DFT results

According to r²SCAN, RbAuF₄ (rubidium tetrafluoroaurate) (space group P4/mmm, no. 123) (remark: doubtful) has a shortest Au–neighbor distance in the first coordination shell of 1.980 Å.